DFT results

Task: estimate the r²SCAN result for hexagonal Ti₄PN₃ (P6₃/mmc, hexagonal).
Answer: density of states at the Fermi energy 0.28 per eV per atom

Q: What does r²SCAN give for orthorhombic Al₃Ni₂Y (Cmcm, orthorhombic)?
A: The density of states at the Fermi energy is 0.42 per eV per atom.